DFT results

When AgYSe<sub>2</sub> (P3m1) is calculated with SevenNet-l3i5 (machine-learned potential), the volume of the conventional unit cell (4 atoms) is 115.2 Å³.

When CdInPTe (R3m) is calculated with r2SCAN meta-GGA, the volume of the conventional unit cell (hexagonal axes, Z = 3) is 360.2 Å³.

We ran r²SCAN+rVV10 on CaSb2F12 (C2) and found that its volume of the conventional unit cell (30 atoms) is 421.2 Å³.

We ran HSE06+D3 on In4Ga2Se5S (P3m1) and found that its volume of the conventional unit cell is 332.0 Å³ and its number of atoms in the cell is 12.

When CsBaYCl6 (P-6) is calculated with r²SCANh, the volume of the conventional unit cell is 249.2 Å³ and the number of formula units Z is 1.

When MgMoN2 (P63/mmc) is calculated with r2SCAN meta-GGA, the volume of the conventional unit cell is 77.04 Å³, the number of formula units Z is 2 and the volume per atom is 9.630 Å³.

We ran HSEsol on Au6Si (R-3m) and found that its volume of the conventional unit cell (hexagonal axes) is 352.0 Å³ and its number of atoms in the cell is 21.

When TaPtPd<sub>4</sub> (P2/m) is calculated with HSE06 hybrid DFT, the volume of the conventional unit cell is 91.31 Å³ and the number of formula units Z is 1.

We ran r²SCAN+rVV10 on Ti<sub>2</sub>Ta<sub>3</sub> (R-3m) and found that its volume of the conventional unit cell (hexagonal axes) is 264.6 Å³ and its number of formula units Z is 3.

When Pb<sub>8</sub>S<sub>11</sub> (C2) is calculated with optB86b-vdW, the volume of the conventional unit cell (38 atoms) is 989.1 Å³ and the volume per atom is 26.03 Å³.

When NaSiB<sub>3</sub> (R-3m) is calculated with r2SCAN meta-GGA, the volume of the conventional unit cell (hexagonal axes, Z = 6) is 353.7 Å³.

We ran DFT (PBEsol) on Li<sub>3</sub>YSb<sub>2</sub> (P-3m1) and found that its volume of the conventional unit cell (6 atoms) is 123.5 Å³.

We ran r2SCAN meta-GGA on FeCoAl<sub>2</sub> (P4/mmm) and found that its volume of the conventional unit cell (Z = 1) is 47.80 Å³.

We ran r2SCAN meta-GGA on PtAlSi (F-43m) and found that its volume of the conventional unit cell (12 atoms) is 194.6 Å³.

When beta-Si<sub>3</sub>N<sub>4</sub> is calculated with PET-OMat-S (machine-learned potential), the volume of the conventional unit cell is 148.6 Å³, the number of formula units Z is 2 and the volume per atom is 10.62 Å³.

We ran MACE-MPA-0 (machine-learned potential) on Ti<sub>2</sub>V<sub>2</sub>Si<sub>3</sub> (C2/m) and found that its volume of the conventional unit cell (Z = 2) is 193.9 Å³ and its volume per atom is 13.85 Å³.

When MgCd<sub>3</sub>S<sub>4</sub> (Pmn2<sub>1</sub>) is calculated with r2SCAN meta-GGA, the volume of the conventional unit cell is 393.8 Å³ and the number of formula units Z is 2.

When BaIrSi<sub>2</sub> (C222<sub>1</sub>) is calculated with r2SCAN meta-GGA, the volume of the conventional unit cell (Z = 12) is 978.7 Å³.

We ran r2SCAN meta-GGA on cubic GeSe and found that its volume of the conventional unit cell (Z = 4) is 177.4 Å³ and its volume per atom is 22.17 Å³.

We ran r2SCAN meta-GGA on tetragonal dysprosium rhodium germanide (DyRh2Ge2) (I4/mmm) and found that its volume of the conventional unit cell is 173.1 Å³ and its number of atoms in the cell is 10.

When Ta<sub>2</sub>WS<sub>6</sub> (Cm) is calculated with PBE+D3(BJ), the volume of the conventional unit cell is 326.6 Å³ and the number of atoms in the cell is 18.

We ran PET-OMat-S (machine-learned potential) on monoclinic InGaAl2SeS5 (#6) and found that its volume of the conventional unit cell is 248.5 Å³ and its number of formula units Z is 1.

We ran r²SCAN+rVV10 on monoclinic UTe2I2 (C2/m) and found that its volume of the conventional unit cell is 773.8 Å³ and its number of atoms in the cell is 20.

We ran r2SCAN meta-GGA on FeMn (R-3m) (remark: not the ground state; doubtful) and found that its volume of the conventional unit cell (hexagonal axes, Z = 3) is 61.10 Å³.